Simulation summary

SevenNet-l3i5 (machine-learned potential) predicts that InLi3Se2 (space group Cmme) has a unit cell volume (Z = 4) of 731.0 Å³. DFT-r2SCAN predicts that PtVGe (space group P21/m) has a cell volume V of 86.89 Å³ and a number of formula units Z of 2. PBE+D3(BJ) predicts that GaInSSe (space group P-6m2) has a unit cell volume of 200.8 Å³, a number of formula units Z of 2 and a volume per atom of 25.09 Å³. DFT-PBE gives CdFe5O8 (space group F-43m) a unit cell volume (Z = 4) of 641.9 Å³.